Computed values

Compound  Symmetry  Method  Result
vacancy-ordered double perovskite rubidium hexachlorotitanate(IV)  Fm-3m, No. 225  PET-OMAD-S (machine-learned potential)  volume of the conventional unit cell (36 atoms) 971.6 Å³; volume per atom 26.99 Å³
Ti3GaC2 MAX phase  -  DFT (PBEsol)  volume of the conventional unit cell (Z = 2) 146.8 Å³
Sr2HgP2  I4/mmm  r²SCAN+rVV10  volume of the conventional unit cell 306.1 Å³; number of formula units Z 2; volume per atom 30.61 Å³
Ni15O16  C2/m, No. 12  r2SCAN meta-GGA  volume of the conventional unit cell 568.5 Å³; number of atoms in the cell 62
GeSiN2O  Cc, No. 9  MACE-MPA-0+D3(BJ) (machine-learned potential)  volume of the conventional unit cell (Z = 4) 257.4 Å³; volume per atom 12.87 Å³
YHf2Al6  P6/mmm, No. 191  DFT-LDA  volume of the conventional unit cell 159.5 Å³; number of atoms in the cell 9
Mo3Al2GaSb3  Fmm2, No. 42  HSE06 hybrid DFT  volume of the conventional unit cell (Z = 4) 606.7 Å³
CaCdHf2O6  R-3, No. 148  r2SCAN meta-GGA  volume of the conventional unit cell (hexagonal axes) 799.2 Å³; number of formula units Z 6
IrCo2Cu2Al5  C2/m  DFT (PBEsol)  volume of the conventional unit cell (20 atoms) 267.1 Å³
sodium bismuth disulfide  R3m, No. 160  HSE06 hybrid DFT  volume of the conventional unit cell (hexagonal axes) 292.7 Å³; number of atoms in the cell 12
TlCrO2  R-3m, No. 166  r²SCAN+U+rVV10  volume of the conventional unit cell (hexagonal axes, 12 atoms) 154.9 Å³
Na4Ca2CS2  P4/mmm  DFT (PBE)  volume of the conventional unit cell 209.5 Å³; number of atoms in the cell 9